Simulation summary

Al4P3As (Amm2, #38)
functional: GFN1-xTB (tight binding)
volume of the unit cell (16 atoms): 342.8 Å³

ZrRuNiSi2 (I-4m2, #119)
functional: SevenNet-0 (machine-learned potential)
volume of the unit cell (Z = 2): 148.2 Å³
volume per atom: 14.82 Å³

Ni2NbSn (Fm-3m)
functional: AM05
volume of the unit cell: 228.3 Å³
number of atoms in the cell: 16
volume per atom: 14.27 Å³

Mg4BeSe2Te3 (Imm2)
functional: HSE06
volume of the unit cell (20 atoms): 565.8 Å³